Zr-Pd-Pt-In compound Zr4Pd3PtIn8 (I4/mmm)
functional: DFT-r2SCAN
cell volume V (Z = 2): 630.4 Å³
volume per atom: 19.70 Å³

Ca-La-Pt compound Ca2LaPt2 (I4/mmm)
functional: DFT-PBEsol
unit-cell volume (Z = 2): 247.3 Å³

Tl2Cu2HfSe4 (C2/m)
functional: DFT-HSE06
cell volume V (Z = 2): 429.3 Å³

PrLuO3 perovskite
functional: DFT-PBE
unit cell volume: 295.0 Å³
number of formula units Z: 4